Calculated properties

Ba2MgPd4Bi3 in P-4m2 by r²SCAN+rVV10 → total DOS at the Fermi energy calculated with SOC 0.49 per eV per atom
Sr2ZnF6(112) surface in Cmce, top layer F (out of SrF2), then F and Sr, from the bulk band edges by r2SCAN meta-GGA → E_vac − E_CBM 1.6 eV
ErGa3–Si (111) interface by r2SCAN meta-GGA → interfacial energy γ 0.75 J/m²
WS1.778Se0.222 in P63/mmc, random alloy by HSE06 hybrid DFT → calculated VBM–CBM gap 1.6 eV
C8H15ClN2O in P-1 by r²SCAN+rVV10 → per-atom electron population of the occupied N(2p) states 3.0, barycentre of the filled part of the N 2p band referenced to the valence band edge E_v -6.08 eV, per-atom electron population of the occupied Cl(3p) states 5.8, barycentre of the filled part of the Cl 3p band referenced to the valence band edge E_v -0.33 eV
ZrTi2Ga4(100) surface in I4/mmm, top layer 2 Ga, then ZrTi2 by r2SCAN meta-GGA → surface energy σ 1.9 J/m²
Y2Cr2O7 in I41/a by r²SCAN+U → distance between the nearest chromium and oxygen atoms 1.89 Å, distance between the nearest yttrium and oxygen atoms 2.15 Å
a-Ta0.7Lu0.3O2.2/4H-SiC stack by r²SCAN with hybrid band edges (remark: a learned potential made the glass; this method failed a lab check: barrier for electrons) → electron barrier height 0.248 eV
SrNi4P2 in P42/mnm, (001) surface, 7.0 Å film by r2SCAN meta-GGA → surface energy σ 1.4 J/m²
Na3WO4Cl in P4/nmm by r2SCAN meta-GGA → distance between the nearest tungsten and oxygen atoms 1.78 Å, distance between the nearest sodium and oxygen atoms 2.33 Å, distance between the nearest sodium and chlorine atoms 2.58 Å
SiGeO4 in Pnc2 by HSE06 hybrid DFT → calculated direct band gap 5.570 eV
Ba2InOsO6 in Fm-3m by r2SCAN meta-GGA → per-atom electron population of the occupied Os(5d) states 5.2, barycentre of the filled part of the Os 5d band referenced to the valence band edge E_v -4.46 eV, per-atom electron population of the occupied O(2p) states 5.1, barycentre of the filled part of the O 2p band referenced to the valence band edge E_v -3.47 eV
Na3NdBi2S6 in C2/m by r2SCAN meta-GGA → hole effective mass along the a axis 0.47 mₑ, m*_h,b 0.78 mₑ, hole effective mass m_h* normal to the (001) plane 2.1 mₑ
Nb2CSe2 in R-3m by r²SCAN+rVV10 (remark: metallic, and in good metals electrons carry most of the heat) → Pugh's ratio B/G 1.69, speed of longitudinal sound waves 4.23 km/s, shear-wave speed c_s 2.43 km/s, Debye velocity 2.70 km/s, Debye temperature θ_D 310 K, κ_ph,min 0.75 W/(m·K)
Y3Mg3IrCuAl in P-6 by PBEsol with spin–orbit coupling → T_c using a Morel–Anderson pseudopotential μ* of 0.10 0.76 K, T_c using a Morel–Anderson pseudopotential μ* of 0.16 0.14 K
CdRhF6 in R-3 by r2SCAN meta-GGA → distance between the nearest rhodium and fluorine atoms 1.92 Å, distance between the nearest cadmium and fluorine atoms 2.23 Å